- Cu2WSe4 [I-42m], holes: r²SCAN + SOC (remark: The undoped crystal's own electrons and holes change the coefficient by 10 μV/K or more up to 10¹⁸ per cm³ at 900 K, and the second set's often at heavier doping and lower temperature too. Those values hang on the gap, and on giving electrons and holes the same relaxation time. r2SCAN usually makes a gap too narrow. HSE06 gives these bands a gap of 1.89 eV) Seebeck coefficient at 900 K (doping 1e+18 per cm³) 732 μV/K, Seebeck coefficient at 900 K (doping 1e+19 per cm³) 546 μV/K, Seebeck coefficient at 900 K (doping 1e+20 per cm³) 349 μV/K, Seebeck coefficient at 900 K (doping 1e+21 per cm³) 163 μV/K
- LiPSr [#187]: r2SCAN meta-GGA lowest optical phonon at the zone centre (negative if imaginary) 131.1 cm⁻¹
- Ge4SSe3 [#6]: DFT-LDA (remark: doubtful) mean electron effective mass 0.25 m_e
- YRh2In [Fm-3m]: r2SCAN meta-GGA colour CIELAB (L*) 74, colour CIELAB (a*) -7, colour CIELAB (b*) 2, colour CIELAB (C*) 7
- amorphous Al2O3-GeO2-B2O3 (molar ratio 68.1:23:8.8): r²SCAN+rVV10 (remark: a learned potential made the glass) harmonic heat capacity (500 K) 0.934 J/(g K), harmonic heat capacity (600 K) 0.987 J/(g K)
- Cu3In [#221]: PET-OMAD-S (machine-learned potential) formation energy 0.0 eV/atom
- AsCuO5Zn [#58]: r2SCAN meta-GGA elastic constant (C44) 21.8 GPa, elastic constant (C55) 30.7 GPa, elastic constant (C66) 46.0 GPa
- BCaCl3F4Ge [#148], gap: G0W0: the Bethe-Salpeter equation (on r²SCAN's bands) binding energy of the lowest singlet exciton by the Bethe-Salpeter equation 1.659 eV, height of the first bright exciton above the lowest singlet 0.000 meV, separation of the lowest singlet from the first that isn't dark 0.000 meV, total oscillator strength of the first bright exciton 2.35 per nm³, best-polarised oscillator strength of the first bright exciton 3.5 per nm³, height of the lowest singlet exciton above the lowest triplet 1058.3 meV